DFT results

La2Pt4AuSb3 in P-4m2 / r2SCAN / interband part of Im ε(ω) at a photon energy of 0.5 eV: 59 / interband part of Im ε(ω) at a photon energy of 0.75 eV: 34 / interband part of Im ε(ω) at a photon energy of 1 eV: 21 / interband part of Im ε(ω) at a photon energy of 1.25 eV: 19 / interband part of Im ε(ω) at a photon energy of 1.5 eV: 18 / interband part of Im ε(ω) at a photon energy of 2 eV: 17
ZrCoGe in Pnma / r2SCAN / zirconium electric field gradient (Vzz): -3.24 ×10²¹ V/m² / EFG asymmetry parameter η at the Zr site: 0.56 / size of the Zr NMR quadrupolar coupling CQ: 13.8 MHz / highest Zr NQR frequency: 3.92 MHz / cobalt electric field gradient (Vzz): 4.13 ×10²¹ V/m² / EFG asymmetry parameter η at the Co site: 0.93
AcScO2S in P4mm / r2SCAN / valence-band separation Ev1 − Ev2: 0.00 eV
BaGaB4O8(OH)·H2O in C2/c / r2SCAN / energy above the ground-state hull: 1 meV/atom / cohesive energy of the solid: 5.73 eV/atom / D_calc: 3.34 g/cc
CuGa3P2Se2 in P-4m2 / r2SCAN / effective electron mass mn* in the direction of lowest mass: 0.13 mₑ / electron effective mass in the heaviest direction: 0.15 mₑ / interband spacing to the next-higher band at the electron band edge: 0.42 eV / smallest splitting between the lowest and next conduction bands near the conduction band minimum: 0.32 eV / splitting between the spin-up and spin-down conduction band minima: 0.00 eV / smallest principal effective mass of holes: 0.57 mₑ
(11-3) ordered Mg0.5Cd0.5Te surface in Cm, MgCdTe2 termination above MgCdTe2, from the bulk band edges / HSE06 / surface ionization potential: 6.06 eV
Rb2PdF6 in Fm-3m, interstitial Rb / DD-RSH-CAM (remark: further charges may be stable) / ε(+1/0) − Ev: 6.27 eV / Ec − ε(+1/0): 2.90 eV
EuSn2 in P-3m1 / PET-OMat-S (machine-learned potential) / ω_max(Γ) of the simulation cell: 146.3 cm^-1